Calculated properties

formula, symmetry, functional, result
Fe2AsTe, P63/mmc, MS0, conventional cell volume 125.4 Å³; number of atoms in the cell 8
Ag₂I₄Te, I4/m, DFT-PBEsol, conventional cell volume 484.8 Å³; number of formula units Z 2
AlMnTi, Imma, DFT-r2SCAN, conventional cell volume (12 atoms) 184.3 Å³; volume per atom 15.36 Å³
As₄BaK₅Li₃MgNi₂S₄, P1̄, DFT-r2SCAN, conventional cell volume (40 atoms) 966.8 Å³
IPSr₂, R3̄m, DFT-PBEsol, "conventional cell volume (hexagonal axes, Z = 3) 401.3 Å³"
CuGa₂Pd, Fm3̄m, rSCAN, conventional cell volume 223.2 Å³; number of atoms in the cell 16; volume per atom 13.95 Å³
AgAuCdO₄, P1̄, DFT-HSE06, conventional cell volume (14 atoms) 176.6 Å³; volume per atom 12.61 Å³
Ca2YMg3, P4/mmm, MS-B86bl, conventional cell volume 185.7 Å³; number of atoms in the cell 6